Calculated properties

C26H30N2NiO4P2S4 in P-1 by r2SCAN+rVV10 -> EFG Vzz (N) -6.53 ×10²¹ V/m², asymmetry parameter of the electric field gradient at N 0.23, magnitude of the N quadrupole coupling constant 3.23 MHz, maximum nitrogen nuclear quadrupole resonance (NQR) frequency 2.61 MHz, EFG Vzz (Ni) -3.40 ×10²¹ V/m², asymmetry parameter of the electric field gradient at Ni 0.47
Cs3SbBr7 in P4/mbm, 121Sb Mössbauer spectroscopy by r2SCAN+rVV10 -> δIS (Sb, rel. to InSb) -4.43 mm/s, nuclear quadrupole coupling constant of antimony 1.46 mm/s, EFG Vzz (Sb) -3.32 ×10²¹ V/m², asymmetry parameter of the electric field gradient at Sb 0.11
PtSiSb in Pbca, valence-band holes by HSE06+SOC -> thermoelectric power (TEP) at 900 K with doping of 1e+18 per cubic centimetre 146 uV/K, thermoelectric power (TEP) at 900 K with doping of 1e+19 per cubic centimetre 244 uV/K, thermoelectric power (TEP) at 900 K with doping of 1e+20 per cubic centimetre 276 uV/K, thermoelectric power (TEP) at 900 K with doping of 1e+21 per cubic centimetre 109 uV/K
Ca4Ag3Si in R-3m by r2SCAN -> L* 80, a* 6, yellowness (b*) 18, chroma C* 19